Calculated properties

1. SnGe4Te5 (I4/mmm, #139): MACE-MPA-0 (machine-learned potential) conventional cell volume 564.9 Å³, number of formula units Z 2
2. Ba3Sc2Cu2O5Se2 (I4/mmm, #139): HSE06 conventional cell volume 485.9 Å³, number of atoms in the cell 28, volume per atom 17.35 Å³